Computed values

r²SCAN+rVV10 gives SrY2Se4 in Cmcm an isochoric heat capacity (50 K) of 67.9 J/(mol K), an isochoric heat capacity (100 K) of 128.1 J/(mol K), an isochoric heat capacity (200 K) of 160.3 J/(mol K), an isochoric heat capacity (298 K) of 168.0 J/(mol K), an isochoric heat capacity (600 K) of 172.9 J/(mol K) and an isochoric heat capacity (1000 K) of 174.3 J/(mol K).
r²SCAN+rVV10 predicts that BiSb₃Te₆ in R3m, rhombohedral has an isochoric heat capacity (50 K) of 151 J/(mol K), an isochoric heat capacity (100 K) of 216 J/(mol K), an isochoric heat capacity (200 K) of 240 J/(mol K), an isochoric heat capacity (298 K) of 245 J/(mol K), an isochoric heat capacity (600 K) of 248 J/(mol K) and an isochoric heat capacity (1000 K) of 249 J/(mol K).